r2SCAN+rVV10 gives IrZn2Sb (P21) a net magnetic moment μ of 0.00 μB per atom.